Calculated properties

orthorhombic InAl2Sb3 (Amm2), (001)-oriented surface by r2SCAN+rVV10 (remark: may be polar) → E_surf 0.68 J/m^2
Zr3Zn11 (Immm), (130) surface by r²SCAN → E_surf 1.51 J/m^2